DFT results

rubidium hydrosulfide (RbSH) in P2_1/m, No. 11
functional: HSE
calculated band gap: 4.32 eV

Y5Ir2O12 in C2/m, No. 12
functional: r²SCAN
calculated band gap: 0.00 eV

iron diboride (FeB2) in Pnma, No. 62
functional: DD-r2SCANH
calculated band gap: 0.70 eV

Hf2Ta3NbN6 in P-6m2, No. 187
functional: r²SCAN
calculated band gap: 0.00 eV

VRh5 in Amm2
functional: r2SCAN+rVV10
calculated band gap: 0.00 eV

KErSe2 in R-3m
functional: GW (G0W0@r2SCAN)
remark: 4f levels left out
calculated band gap: 3.58 eV

La4Si3 in I-43d, No. 220
functional: HSE
calculated band gap: 0.00 eV

Al4SiGe3P4 in Cm, No. 8
functional: AK13
calculated band gap: 1.63 eV